Simulation summary

At the DFT-r2SCAN level, GaAgTl$_{2}$F$_{6}$ in Fm$\bar{3}$m, #225 shows an electron density-of-states effective mass of 1.3 m₀, a N$_{c}$ at 300 K of 3.8e+19 cm^-3, an energy separation to the next conduction band of 1.18 eV, a hole effective mass m$_{h}$* of 3.0 m₀, a density-of-states mass m$_{d}$* for holes of 13 m₀ and a valence band effective density of states N$_{v}$ at 300 K of 1.2e+21 cm^-3.